orthorhombic Cu2SiS3 [Cmc2_1] (gap: HSE06, wavelength: 589, thickness: 500) was studied in r2SCAN with independent particles and HSE06's gap, at 589 nm, where its refractive index n at 589 nm (below the direct band gap) equals 2.83 and its Δn at 589 nm (for hν < direct Eg) equals 0.127.
Within r2SCAN, monoclinic Ba2Ni2Sn2N [C2/m] is found to have a 5p-projected electron count per Sn site in the occupied bands of 3.2, a band center ε_5p − EF of occupied Sn states of -2.32 eV, a 2p-projected electron count per N site in the occupied bands of 4.4 and a band center ε_2p − EF of occupied N states of -4.23 eV.
Within r2SCAN, hexagonal Mg5Pt [P-62m] is found to have an elastic shear modulus of 26.2 GPa, a tensile modulus of 69.2 GPa, a lateral contraction ratio ν of 0.32, a volumetric mass density of 4.64 g/cm³, an inverse volume compressibility of 63.4 GPa and a universal anisotropic index of 0.96.
triclinic C14H15FN4O4 [P-1] was studied in r2SCAN+rVV10, where its ΔEf equals -0.32 eV/atom.
Within r2SCAN+rVV10, monoclinic ZnIn2Se2S2 [C2] is found to have a minimum Zn–S interatomic distance of 2.34 angstrom, a minimum Zn–Se interatomic distance of 2.46 angstrom and a minimum In–S interatomic distance of 2.49 angstrom.
TiMnAu4 [P4/mmm] was studied in r2SCAN+SOC, where its magnetocrystalline anisotropy energy per unit volume equals 4.60 MJ/m³, its magnetocrystalline anisotropy (MCA) equals 2.9 meV per magnetic atom, its magnetic anisotropy field HK equals 30 T, its magnetic hardness parameter √(K/(μ₀M_s²)) equals 6.31, its theoretical maximum energy product equals 29 kJ/m³ and its magnetic polarization J (spin only) equals 0.38 T.
Within r2SCAN, NaHS [I4/m] is found to have a frequency of the lowest Γ-point optical mode (negative values denote imaginary frequencies) of 38.69 cm^-1, an average high-frequency dielectric constant of 3.248, a n∞ (orientational average) of 1.802 and a signed birefringence (nε − nω) of -0.086.
A (100) slab of tetragonal MgZnSe2 [P-4m2] (ZnSe termination above MgSe, from the bulk band edges) was studied in r2SCAN+rVV10, where its surface ionization potential (IP) equals 6.48 eV.
Within HSE06, Zn3Sn2O7 [Cmc21] is found to have a calculated smallest direct gap of 2.99 eV, a calculated energy gap including spin-orbit interaction of 2.99 eV and a calculated direct band gap with SOC of 2.99 eV.
Ti7Sn4 [R-3m] was studied in r2SCAN, where its N(EF) with SOC equals 0.54 per eV per atom.
monoclinic La8Cu2In [C2/m] was studied in r2SCAN, where its V/N equals 31.0 Å3/atom.
Within r2SCAN, monoclinic U4PSe3 [P2/m] is found to have a Fermi-level DOS projected onto U 6d orbitals (per eV per U atom) of 0.30, a Fermi-level DOS projected onto U 5f orbitals (per eV per U atom) of 0.69, a Fermi-level DOS projected onto P 3p orbitals (per eV per P atom) of 0.039 and a Fermi-level DOS projected onto Se 4p orbitals (per eV per Se atom) of 0.049.